Crystal; Symmetry; Case; Theory; Remark; Minimum site-exchange energy of two unlike atoms [eV]
Co3Si; P63/mmc, no. 194; -; r²SCAN; -; 0.07
FeCo2; P4/mmm, no. 123; -; r²SCAN; -; 0.06
tetragonal pentamolybdenum trisilicide; -; -; r²SCAN; -; 2.45
KNbTe2; P63/mmc, no. 194; elements: metals; r²SCAN+rVV10; -; 4.55
cubic Laves phase CaNi2; -; elements: metals; r²SCAN; -; 2.78
NdPtSb; F-43m, no. 216; elements: metals; r²SCAN; another defect is cheaper; 5.71
Fe3Ni4Al; I4/mmm, no. 139; -; r²SCAN; -; -0.02
barium manganese arsenide (BaMn2As2); I4/mmm, no. 139; elements: metals; r²SCAN+rVV10; another defect is cheaper; 5.70
FeZn6; Fm-3m, no. 225; -; r²SCAN; -; 1.19